First-principles data

## TlLaIn2Cl6 (space group R3)
r2SCAN results
remark: doubtful: it relaxed to a cell whose proportions differ from the given one's by over 8%
cell volume V (hexagonal axes, Z = 3): 1009 Å³

## Cs2TaNbS6 (space group Fm-3m, cubic)
PET-MAD-S 1.6+D3(BJ) (machine-learned potential) results
volume of the unit cell: 936.2 Å³
number of atoms in the cell: 40

## Sr5Sb2O2 (space group Ima2, orthorhombic)
r2SCAN+rVV10 results
cell volume V (Z = 4): 1050 Å³

## PdHfF6 (space group R-3, rhombohedral)
r2SCAN results
volume of the conventional unit cell (hexagonal axes): 365.5 Å³
number of formula units Z: 3